r2SCAN gives CsNa2As (R3m) a mean atomic volume of 37.1 Å³/atom. r2SCAN predicts that SrNbRuAs2 (I-4m2) has a mean atomic volume of 21.2 Å³/atom. r2SCAN gives Lu4Mo5Re3 (R-3m) a bulk modulus B of 183 GPa. r2SCAN predicts that Ti3FeAl3Ge2 (P-62m) has a modulus of rigidity (G) of 76.6 GPa, an elastic modulus (E) of 191 GPa, a ν of 0.25, a ρ of 5.17 g/cm3, a bulk modulus of 125 GPa and a universal elastic anisotropy index of 0.22. r2SCAN predicts that Y2AuGa (Amm2) has an occupation n_4p per Ga atom of 2.6 and an EF-referenced center of mass of the occupied Ga 4p partial DOS of -1.78 eV. r²SCAN+U gives MnAs2O6 (P-31m) an average spin moment per Mn atom including induced moments of 5 Bohr magnetons. r2SCAN gives Ti2GeN (P63/mmc) a modulus of rigidity (G) of 93.3 GPa, an elastic modulus (E) of 239 GPa, a ν of 0.28, a ρ of 5.94 g/cm3, a bulk modulus of 178 GPa and a universal elastic anisotropy index of 0.46. r2SCAN gives CrPt5 (Cmmm) a d(log moment)/d(log volume) of 0.85 and a bulk modulus of 245 GPa. r²SCAN+U gives chromous fluoride (CrF2) (P21/c) an energy separation between the spin-up and spin-down valence band maxima of 4.80 eV and an opposite-spin conduction band edge above the CBM of 0.65 eV. HSE06 predicts that N on O's site in BaCa2MgSi2O8 (P-3) (site 6g at 0.12 0.35 0.68) has a (+/0) level relative to the valence band maximum of 1.23 eV, a (+/0) level's depth below the conduction band minimum of 5.70 eV, a (0/-) level relative to the valence band maximum of 2.50 eV and a (0/-) level's depth below the conduction band minimum of 4.43 eV. r2SCAN gives Co3Ru4Cu5 (P3m1) an aggregate shear-wave velocity VS of 3.090 km s⁻¹ and an elastic Debye temperature θD of 445.1 K. GW (G0W0 from r²SCAN) gives MgAl2O4 (Cmcm) a calculated max. energy gap near EF of 8.241 eV and a calculated occupied-unoccupied gap of 8.241 eV. r2SCAN gives Y4PdAg (F-43m) a reflectance at 450 nm of 60 %, a reflectance at 550 nm of 57 %, a reflectance at 633 nm of 54 % and a reflectance at 650 nm of 55 %. PBEsol gives Rb2SrSn2Se4 (C2/m) a CBM effective mass of 0.30 m_0. r²SCAN+rVV10 predicts that C4H6O7Sr (P21) has a Pugh's ratio B/G of 1.53, a longitudinal sound velocity vL of 4.69 km s⁻¹, a S-wave velocity VS of 2.77 km s⁻¹, an average sound velocity of 3.07 km s⁻¹, a ΘD of 427 K and a minimum lattice contribution to the thermal conductivity of 1.2 W/(m·K). r2SCAN predicts that the (100) facet of Nb2RuSi2 (P4/mbm) (9.1 Å thick layer) has a surface energy σ of 2.71 J m⁻². r2SCAN predicts that AgAu6Bi (P4/mmm) has an average Bader volume per Ag atom of 15.4 Å^3, an average Bader volume per Au atom of 19.4 Å^3 and an average Bader volume per Bi atom of 20.1 Å^3. PBEsol gives LaPt3P (P4mm) a mean atomic volume of 17.9 Å³/atom. DD-RSH-CAM predicts that aluminum substituting for titanium in TiGeO4 (Cmmm) (remark: further charges may be stable) has a (0/-) level relative to the valence band maximum of 1.07 eV and a (0/-) level's depth below the conduction band minimum of 2.82 eV. HSE06 predicts that AlRhO4 (I41md) has a calculated Eg^dir of 0.93 eV. r2SCAN gives AgAlSi3O8 (P-1) an energy spacing of the two uppermost valence bands of 0.02 eV. r2SCAN gives K2Mg3F8 (C2/m) an average Bader volume per K atom of 19.7 Å^3, an average Bader volume per Mg atom of 4.5 Å^3 and an average Bader volume per F atom of 16.3 Å^3. r²SCAN with HSE06 band edges gives Ta vacancy in Ba3CdTa2O9 (P-3m1) a number of unpaired spins in charge state +1 of 0.00, a number of unpaired spins in charge state 0 of 1, a number of unpaired spins in charge state -1 of 0.00 and a number of unpaired spins in charge state -5 of 0.00. r2SCAN predicts that half-Heusler TbNiSb (F-43m) (at 600 K) has a κph of 4.0 W/(m·K), a κ_lat without phonon-isotope scattering of 4.1 W/(m·K), a κL at 100 nm grain size of 3.3 W/(m·K), a thermal diffusivity of the lattice of 2.1 mm²/s, a constant-volume volumetric heat capacity ρc_v of 1.94 MJ/(m³ K) and a heat-capacity-weighted anharmonic phonon linewidth as a percentage of frequency of 2.5. r2SCAN predicts that MgSc2SnN4 (I-42m) has an enthalpy of formation of -1.15 eV atom⁻¹. r²SCAN+rVV10 predicts that amorphous Hf17.7Zr10.7Ti5O66.7 (remark: a learned potential made the glass) has a mass density of 7.517 g/cm3, an elastic modulus (E) of 160.289 GPa, a cation coordination number (mean) of 6.475, a mean bond distance of 2.097 Å and a ΔEf of -3.655 eV atom⁻¹. HSE06 predicts that PdFeOTe (P4/nmm) (remark: doubtful: it relaxed to a cell whose proportions differ from the given one's by over 8%) has an elastic constant C13 of 22.29 GPa, an elastic constant C33 of 88.49 GPa, an elastic constant C44 of 5.64 GPa, a max. atomic spin moment ms of 3.785 Bohr magnetons and a ν (Hill average) of 0.348. r²SCAN+rVV10 gives CsLiHgS2 (Cmme) (at T = 300 K) a 50% quantile of the κL-weighted phonon frequency distribution for a 100 nm grain size of 39 cm-1 and a 90% quantile of the κL-weighted phonon frequency distribution for a 100 nm grain size of 127 cm-1. PBEsol gives YSc2AlN4 (R3m) a bulk modulus B of 206 GPa. r²SCAN+U+rVV10 gives NiSnF6·6H2O (R-3) a magnitude of the Ni spin magnetic moment with spin-orbit coupling of 1.75 Bohr magnetons and a total spin magnetization with SOC of 2.00 μB per formula unit. PBEsol predicts that RhPd3Cu4 (I4/mmm) has an elastic constant C33 of 198.6 GPa, an elastic constant C44 of 106.5 GPa, a ν (Hill average) of 0.412, a polycrystalline longitudinal sound velocity of 4.708 km s⁻¹, an aggregate shear-wave velocity VS of 1.823 km s⁻¹ and an elastic Debye temperature θD of 262.5 K. r2SCAN predicts that CoPt2 (I41/amd) has an enthalpy of formation of -0.13 eV atom⁻¹.